Calculated properties

crystal, symmetry, method, result
Rb3Ce2CdS6, C2/m, r2SCAN+rVV10, Ce–S nearest-neighbor distance 2.79 angstrom; Cd–S nearest-neighbor distance 2.80 angstrom; Rb–S nearest-neighbor distance 3.30 angstrom
Sc2HfPd, "P4/mmm, no. 123", r2SCAN meta-GGA, Sc–Pd nearest-neighbor distance 2.84 angstrom; Sc–Hf nearest-neighbor distance 3.16 angstrom
SrNi2Sb2, "I4/mmm, no. 139", r2SCAN meta-GGA, Ni–Sb nearest-neighbor distance 2.51 angstrom; Sr–Sb nearest-neighbor distance 3.49 angstrom
Na3Cd2OsO6, C2/m, r2SCAN meta-GGA, Os–O nearest-neighbor distance 1.98 angstrom; Cd–O nearest-neighbor distance 2.31 angstrom; Na–O nearest-neighbor distance 2.33 angstrom
ScPd6Cu, "P4/mmm, no. 123", r2SCAN meta-GGA, Pd–Cu nearest-neighbor distance 2.73 angstrom; smallest palladium–palladium separation d_min 2.73 angstrom; Sc–Pd nearest-neighbor distance 2.76 angstrom
Y2MgIrO6, "R3, no. 146", r2SCAN meta-GGA, Ir–O nearest-neighbor distance 2.02 angstrom; Mg–O nearest-neighbor distance 2.02 angstrom; Y–O nearest-neighbor distance 2.23 angstrom
YPtAs, "P6_3/mmc, no. 194", r2SCAN meta-GGA, Pt–As nearest-neighbor distance 2.48 angstrom; Y–Pt nearest-neighbor distance 3.04 angstrom; Y–As nearest-neighbor distance 3.05 angstrom
La4AuIn, P21/m, r2SCAN meta-GGA, La–Au nearest-neighbor distance 2.93 angstrom; La–In nearest-neighbor distance 3.33 angstrom
Ba2HgS5, "Pnma, no. 62", r2SCAN+rVV10, smallest sulfur–sulfur separation d_min 2.08 angstrom; Hg–S nearest-neighbor distance 2.34 angstrom; Ba–S nearest-neighbor distance 3.13 angstrom
PtCuZn6, R-3m, r2SCAN meta-GGA, Cu–Zn nearest-neighbor distance 2.54 angstrom; smallest zinc–zinc separation d_min 2.57 angstrom; Pt–Zn nearest-neighbor distance 2.63 angstrom
Ba2YSnO6, Fm-3m, r2SCAN meta-GGA, Sn–O nearest-neighbor distance 2.05 angstrom; Y–O nearest-neighbor distance 2.22 angstrom; Ba–O nearest-neighbor distance 3.02 angstrom
La2Zn3Ga5, Ibam, r2SCAN meta-GGA, Zn–Ga nearest-neighbor distance 2.46 angstrom; La–Ga nearest-neighbor distance 3.25 angstrom